CrRuP in #62
functional: HSE06
net magnetic moment: 0.00 μB per formula unit

BiSc(BO3)2 in #148
functional: r2SCAN+rVV10
net moment: 0.00 μB per formula unit

Hf2W3Al in P-43m
functional: r2SCAN
net moment: 0.00 μB/formula unit

NiCoTe3 in #166
functional: r2SCAN+rVV10
total spin moment: 0.00 μB per formula unit

ilmenite-type LiAsO3
functional: r2SCAN+rVV10
magnetic moment: 0.00 μB/formula unit

Sc2Co4Ga3 in Cmce
functional: r2SCAN
magnetic moment: 0.00 μB/formula unit

Mn2FeCoC4 in #5
functional: PBEsol
remark: another spin order may be lower
net magnetic moment per formula unit: 1.00 μB

AuCrS2 in #166
functional: PBE
magnetic moment: 0.00 μB per formula unit

La3VO7 in #62
functional: r2SCAN
net magnetic moment per formula unit: 0.00 μB

Sc2ZrNbN4 in #123
functional: r2SCAN
net magnetic moment: 0.00 μB per formula unit

Bi4O5S in Pcc2
functional: r2SCAN+rVV10
net magnetic moment per formula unit: 0.00 μB

CuMn2(PO4)2 in #14
functional: r2SCAN+U
magnetic moment per formula unit: 0.00 μB

HfN in #194
functional: r2SCAN
total spin moment per formula unit: 0.00 μB

NaSr3UO6 in #167
functional: r2SCAN+U
magnetic moment: 1.00 μB/formula unit

Co2Pd4Ni3 in #12
functional: r2SCAN
remark: another spin order may be lower
total spin moment: 7.82 μB per formula unit

TiO in #216
functional: r2SCAN
total spin moment: 0.32 μB per formula unit